Simulation summary

SrSi₂O₅ in Pmn2₁ | r2SCAN meta-GGA | magnetic moment 0.00 μB per formula unit
Ta₆Ni₇Ir₂Pt₅ in Cm | r2SCAN meta-GGA | magnetic moment 0.00 μB per formula unit
Ba₂Mg in Pnma | r2SCAN meta-GGA | magnetic moment 0.00 μB per formula unit
Ba2Mg4Ir3 in I4/mmm | r²SCAN+rVV10 | magnetic moment 0.00 μB per formula unit
TaMnPd6 in P-6m2 | HSE06 hybrid DFT (remark: another spin order may be lower) | magnetic moment 4.54 μB per formula unit
CuFeO(OH)₂F in P1 | r²SCAN+U+rVV10 (remark: the magnetic order is undecided) | magnetic moment 0.00 μB per formula unit
CrTiSi₃C₅ in P3m1 | LAK (remark: another spin order may be lower) | magnetic moment 2.0 μB per formula unit
W₉Au₆Si₁₆ in I4/mmm | r2SCAN meta-GGA | magnetic moment 0.00 μB per formula unit
NaLi4InO4 in Pmmn | r²SCAN+rVV10 | magnetic moment 0.00 μB per formula unit
BaSrRu₂O₆ in Fm3̄m | DFT (PBEsol) (remark: another spin order may be lower) | magnetic moment 2.88 μB per formula unit
SrLaTi₂O₅N in Pc | HSEsol | magnetic moment 0.00 μB per formula unit
Ba₂Y₂S₅ in I4/mmm | r2SCAN meta-GGA | magnetic moment 0.00 μB per formula unit